Computed values

IrSbS (Pca21) by HSE06 hybrid DFT => optical dielectric constant 13.0, n 3.61, birefringence 0.037, sub-bandgap reflectance 0.320, electronic polarizability αe 10.7 Å³ per formula unit
3R-copper aluminum oxide by r2SCAN meta-GGA => vibrational free energy at 50 K 78 meV/atom, vibrational free energy at 100 K 77 meV/atom, vibrational free energy at 200 K 70 meV/atom, vibrational free energy at 298 K 56 meV/atom, vibrational free energy at 600 K -18 meV/atom, vibrational free energy at 1000 K -171 meV/atom
CrMnSr2O6 (P4/mmm, No. 123) by r2SCAN+U => small-sphere absorption in water over the 400–700 nm range 9.9 μm²/μm³, small-sphere absorption in water over the 700–1350 nm range 4.8 μm²/μm³
C12H12BIN8Pb (011) (P-1, No. 2), outermost layer I (out of CNH3I), subsurface H, Pb, C (out of C2H), N, half a plane of H, CH (out of C2H), NH, C, C2N, CNH3 (out of CNH3I) and CH, from the bulk band edges by r2SCAN+rVV10 => surface EA 1.54 eV
Zn2GeSiP4 (I-4, No. 82), point defect Fe_Zn, 2c site at fractional coordinates (0, 0.5, 0.25), growth optimized for forming this defect by r2SCAN with HSE06 band edges => energy of formation for net charge +2 with the electron chemical potential at the VBM 1.47 eV, energy of formation for net charge +1 with the electron chemical potential at the VBM 0.90 eV, energy of formation for net charge 0 with the electron chemical potential at the VBM 1.16 eV, energy of formation for net charge -1 with the electron chemical potential at the VBM 2.35 eV, energy of formation for net charge -2 with the electron chemical potential at the VBM 4.74 eV
SrCuS2O8 (P-1, No. 2) by r2SCAN meta-GGA (remark: without LO-TO splitting) => highest Γ-point phonon frequency 1172 cm-1
Sn2FeLiO6 (R3, No. 146) by LDA+U => total magnetic moment per atom 0.50 μB per atom
largely disordered PtZr on a ZrO2 substrate, with 2 interfacial O atoms per nm² by r2SCAN with HSE06 band edges (remark: a learned potential made the glass; doubtful) => hole barrier height 4.204 eV
TiSr6O8 (Fm-3m, No. 225), point defect Ba_Sr, site fraction 1/12 by r2SCAN meta-GGA => substitutional energy 0.74 eV
CaHgO2 (R-3m) by r2SCAN meta-GGA => m* of holes parallel to the (001) plane 2.4 m₀, effective hole mass along the crystallographic c axis 0.91 m₀
GaV3C2 (P6_3/mmc, No. 194), point defect B_i by r2SCAN meta-GGA => net spin moment change of the simulation cell after inserting one boron atom 0.00 μ_B
Al3AgAs2Se2 (P-4m2, No. 115) by r2SCAN meta-GGA => ε_elec from r2SCAN 7.05
ZnSeO4 (Cmcm), electrons by r2SCAN + SOC => thermoelectric power (TEP) at room temperature with doping of 1e+18 per cubic centimetre -374 μV K⁻¹, thermoelectric power (TEP) at room temperature with doping of 1e+19 per cubic centimetre -186 μV K⁻¹, thermoelectric power (TEP) at room temperature with doping of 1e+20 per cubic centimetre -55 μV K⁻¹
full-Heusler MnRh2Ge by vdW-DF-cx => V/N 13.4 A^3/atom
VLi2F6 (C2/m, No. 12) by r2SCAN meta-GGA => V/N 10.7 A^3/atom
Bi4Au3Y3 (I-43d, No. 220), point defect Y_i by r2SCAN+rVV10 with HSE06 band edges (remark: further charges may be stable) => triple donor level (2+/3+) above Ev 0.60 eV, triple donor level (2+/3+) below Ec 0.14 eV